First-principles data

According to r2SCAN, Cs$_{2}$LiScF$_{6}$ [Fm-3m, No. 225] has a total spin moment per formula unit of 0.00 μB. According to r2SCAN, Cs$_{2}$BaCeO$_{4}$ [C2/m, No. 12] has a net moment per formula unit of 0.00 μB. According to r²SCANh, Zn$_{8}$Ge$_{3}$Si$_{4}$CP$_{16}$ [I-4, No. 82] has a magnetic moment of 0.00 μB/formula unit. According to r2SCAN, Ta$_{5}$Nb$_{2}$ [I4/mmm, No. 139] has a magnetic moment of 0.00 μB/formula unit. At the rev-vdW-DF2 level, HgBiAs [R3m, No. 160] shows a total spin moment of 0.00 μB per formula unit. At the PBE level, CsLiS [P4/nmm, No. 129] shows a total magnetic moment per formula unit of 0.00 μB. At the HSE06 level, CoFe8Ga7Te8O48 [P312] shows a total spin moment per formula unit of 0.00 μB. According to PBEsol, Ni$_{6}$MnO$_{8}$ [R-3m, No. 166] (remark: another spin order may be lower) has a magnetic moment of 3.0 μB per formula unit. According to r2SCAN, Mn$_{7}$W(PO$_{4}$)$_{12}$ [P1, No. 1] (remark: the magnetic order is undecided) has a total magnetic moment of 19.00 μB/formula unit. At the r2SCAN level, Co$_{2}$GaAl [Fm-3m, No. 225] shows a total magnetic moment of 0.00 μB per formula unit. At the r²SCAN+U level, Fe$_{2}$V$_{2}$O$_{5}$F$_{3}$ [Amm2, No. 38] shows a magnetic moment of 0.00 μB per formula unit. At the r²SCAN+rVV10 level, HgSe$_{6}$S$_{2}$ [C2, No. 5] shows a magnetic moment per formula unit of 0.00 μB. According to r²SCAN+rVV10, Ba2ZnWO6 [R-3m] has a magnetic moment per formula unit of 0.00 μB. At the r²SCAN+rVV10 level, La$_{3}$InCl$_{3}$ [Pm-3m, No. 221] shows a total spin moment of 0.00 μB per formula unit. At the HSEsol level, Cu3Co4Ru [Cm] (remark: another spin order may be lower) shows a total magnetic moment per formula unit of 8.91 μB. At the r2SCAN level, Th$_{5}$Np$_{3}$S$_{8}$ [R-3m, No. 166] shows a net magnetic moment of 11.74 μB per formula unit. According to PBEsol, MnFCl [F-43m, No. 216] (remark: not the ground state) has a net magnetic moment of 5.00 μB per formula unit. According to r2SCAN, InMo$_{3}$O$_{6}$ [P6$_{3}$22, No. 182] has a magnetic moment of 0.00 μB per formula unit. At the r2SCAN level, YFeCo$_{3}$B [P6/mmm, No. 191] shows a net magnetic moment per f.u. of 0.00 μB. According to r²SCAN+U, Fe2F5 [P-1] (remark: the magnetic order is undecided) has a magnetic moment of 0.00 μB per formula unit. According to r2SCAN, LaFe3 [R-3m] has a net moment of 6.86 μB/formula unit. According to r²SCAN+U, Rb$_{3}$NiNp$_{2}$O$_{9}$ [P-3m1, No. 164] has a magnetic moment of 0.00 μB/formula unit. At the SCAN level, Sr$_{3}$Ag$_{2}$ [P4/mbm, No. 127] shows a total magnetic moment of 0.00 μB/formula unit. At the r2SCAN level, Sc$_{4}$Cu$_{3}$Ag [Im-3m, No. 229] shows a net magnetic moment of 0.00 μB/formula unit.